r²SCAN predicts that Mg2Pt3O8 (C2/m) (at 300 K) has a median speed (heat carriers along the worst direction) of 2.1 km/s and a median lifetime (heat carriers along the worst direction) of 68 ps.
r²SCAN predicts that Ag2O3 (silver(III) oxide) (Fdd2) (at T = 300 K) has a median speed (heat carriers along the worst direction) of 1.5 km/s and a median lifetime (heat carriers along the worst direction) of 33 ps.
r2SCAN+rVV10 gives CrSb2S6 (C2/m) (at 300 K) a median speed (heat carriers along the best direction) of 2.2 km/s and a median lifetime (heat carriers along the best direction) of 11 ps.
r²SCAN predicts that Sr2ScAlO5 (Cmc21) (at 300 K) has a median speed (heat carriers along the best direction) of 2.4 km/s and a median lifetime (heat carriers along the best direction) of 4.0 ps.
r²SCAN predicts that Ta2O5 (tantalum pentoxide) (Pmmn) (at T = 600 K) has a median speed (heat carriers along the worst direction) of 2.5 km/s and a median lifetime (heat carriers along the worst direction) of 1.9 ps.
r2SCAN+rVV10 gives TaSb3S8 (R-3m) (at T = 300 K) a median speed (heat carriers along the worst direction) of 1.4 km/s and a median lifetime (heat carriers along the worst direction) of 39 ps.
r²SCAN predicts that Sc2OSe2 (C2/m) (at T = 600 K) has a median speed (heat carriers along the best direction) of 2.3 km/s and a median lifetime (heat carriers along the best direction) of 3.2 ps.
r²SCAN predicts that LiBeN (P21/c) (at T = 600 K) has a median speed (heat carriers along the best direction) of 4.6 km/s and a median lifetime (heat carriers along the best direction) of 1.4 ps.
r²SCAN gives CuAs2O4 (copper(II) metaarsenite) (P42/mbc) (at T = 300 K) a median speed (heat carriers along the worst direction) of 1.6 km/s and a median lifetime (heat carriers along the worst direction) of 7.1 ps.
r2SCAN+rVV10 predicts that BaSn2S5 (Pccn) (at T = 600 K) has a median speed (heat carriers along the worst direction) of 1.5 km/s and a median lifetime (heat carriers along the worst direction) of 8.8 ps.
r²SCAN gives SrSi2O5 (Cmce) (at T = 600 K) a median speed (heat carriers along the worst direction) of 3.0 km/s and a median lifetime (heat carriers along the worst direction) of 4.5 ps.
r2SCAN+U+rVV10 gives KMnBr3 (Pnma) (at 300 K) a median speed (heat carriers along the worst direction) of 1.4 km/s and a median lifetime (heat carriers along the worst direction) of 8.2 ps.